Q: What does DFT (r2SCAN) give for orthorhombic ordered SrMg0.25Zn0.75Ge (Imm2)?
A: The cell volume per atom is 25.2 A^3/atom.

Task: estimate the DFT (r2SCAN) result for a neutral Al vacancy (8-fold site) in Hf4Ta2Al3C3 (C2/c) (24-atom cell).
Answer: average outward movement of the atoms coordinating the defect site -0.065 Å and largest host-atom relaxation distance 0.204 Å

Q: What does r2SCAN+rVV10 give for a bcc Ra (110)/monoclinic Cu2SnS3 (010) junction?
A: The shortest distance across the interface is 3.10 Å.

Task: estimate the r2SCAN+rVV10 with HSE06 band edges result for La on Hg's site in HgCdTe2 (Pmn21) (in the growth that favours it most).
Answer: E_form (EF at midgap) 0.89 eV